DFT results

According to r2SCAN+rVV10, PbZrBr6 [C2/m] has an in-plane electron effective mass of 1.5 m₀, an electron DOS effective mass of 3.4 m₀, an effective conduction band density of states (300 K) of 1.6e+20 cm⁻³, an energy separation between the two lowest conduction bands of 0.10 eV, an effective hole mass of 0.69 m₀ and an in-plane hole effective mass of 0.48 m₀.
At the r2SCAN meta-GGA level, CsIrF6 [R-3m] shows a crystal density of 4.981 g/cm3, a mean nearest-neighbour (NN) spacing of 2.049 Å, a lattice parameter a of 8.022 Å, a c of 7.880 Å and an average of the 12 shortest interatomic distances from the Cs site of 3.165 Å.
At the r2SCAN meta-GGA level, MgZrAuIn [Pmmm] shows a Mg-site V_zz of 1.48 ×10²¹ V/m², a Mg-site field-gradient asymmetry parameter of 0.14, an absolute value of the nuclear quadrupole coupling constant of magnesium of 7.14 MHz, a maximum magnesium nuclear quadrupole resonance (NQR) frequency of 2.13 MHz and a Zr-site V_zz of -2.86 ×10²¹ V/m².
At the r2SCAN meta-GGA level, Pb2SiO4 [P-1] shows a Pugh ratio (K/G) of 2.61, a longitudinal wave velocity of 3.15 km/s, a shear-wave speed c_s of 1.59 km/s, a Debye sound velocity v_D of 1.78 km/s, a θ_Debye of 210 K and a κ_L,min of 0.55 W/(m K).
According to r2SCAN with HSE06 band edges, aluminum replacing titanium in ordered Zr0.75Ti0.25O2 [I-42m] (under the most favorable growth conditions for the defect) has a formation energy in the -1 charge state with the Fermi level at the valence band maximum of 2.62 eV.
At the r2SCAN+rVV10 level, a-Se-As-Si (27 at.% As and 23 at.% Si, balance Se) (remark: a learned potential made the glass; this method failed its lab check; its conductivities tend to be low) shows a thermal conductivity (Allen-Feldman, 600 K) of 0.153 W/(m K).
According to r2SCAN meta-GGA, Sc4S3 [Cmmm] has a G-modulus of 54.2 GPa, a Young's modulus E of 136 GPa, a Poisson's ratio of 0.26, a crystal density of 3.42 g/cm3, a bulk modulus of elasticity of 92.9 GPa and a Ranganathan–Ostoja-Starzewski anisotropy index of 0.45.
According to TM, TaTiNbMo3 [P2/m] (remark: doubtful: it includes the strain energy of another functional's geometry) has a formation energy from the elements of -0.08 eV atom⁻¹.
According to HSE06 + spin-orbit coupling, electrons in SrYAuTe3 [P21/m] has a highest power factor normalised by the relaxation time at 300 K of 3.4 ×10¹⁰ W/(m K² s), a highest power factor normalised by the relaxation time at 600 K of 9.8 ×10¹⁰ W/(m K² s) and a highest power factor normalised by the relaxation time at 900 K of 18 ×10¹⁰ W/(m K² s).
According to r2SCAN meta-GGA, YGeS [P4/nmm] has an imaginary part of the interband dielectric function at 3 eV of 5.5 and an imaginary part of the interband dielectric function at 5 eV of 5.8.
At the AM05 level, Co2PdPt5 [I4/mmm] (+1.2% uniaxial strain along [001]) shows a calculated E_gap of 0.00 eV.
At the r2SCAN meta-GGA level, InSbS4 [Imma] shows a band gap pressure coefficient of -41.2 meV/GPa, a calculated volumetric deformation potential of the energy gap of 1.68 eV, a calculated logarithmic volume derivative of the minimum direct bandgap of 2.20 eV and a bulk modulus of elasticity of 40.8 GPa.